crystal; symmetry; system; method; remark; result
In6GaAlSb8; #160; -; HSE06; -; theoretical smallest direct gap 0.240 eV
Zn4TeSe3; #215; -; r2SCAN+rVV10; -; "density 5.46 g/cm³; energy above competing phases 20 meV/atom; cohesive energy 2.90 eV/atom"
LiNi2P2; #139; -; r²SCAN; -; "superconducting gap 0.033 meV; London penetration depth 51 nm; coherence length 2100 nm; Sommerfeld coefficient with phonon enhancement 7.8 mJ/(K² mol of formula units); states of both spins at Fermi level 0.48 per eV per atom; plasma energy 4.5 eV"
Mg(OH)F; Pnma; at 300 K; r²SCAN; -; "median speed (heat carriers) 3.8 km/s; median lifetime (heat carriers) 4.5 ps"
InAl7N8; Cm; -; r²SCAN; -; static dielectric constant 9
ZnNiF4; #65; at a temperature of 300 K; r2SCAN+U; -; "lattice thermal conductivity (a) 8.5 W/(m K); lattice thermal conductivity (b) 9.2 W/(m K); lattice thermal conductivity (c) 14 W/(m K)"
TaW3Mo4; #47; -; r²SCAN; -; longest distance from W to its first shell of neighbours 2.757 Å
BaZr2F10; C2/c; Gd on Ba's site; r2SCAN with HSE06 band edges; further charges may be stable; "zero phonon line (hole capture at charge 0) 6.32 eV; relaxation energy (hole capture at charge 0) 1.51 eV; mean phonon energy (hole capture at charge 0) 57 meV; lower bound on the Huang Rhys factor (hole capture at charge 0) 26.4; classical barrier to nonradiative capture (hole capture at charge 0) 3.81 eV; emission peak if radiative (hole capture at charge 0) 4.81 eV"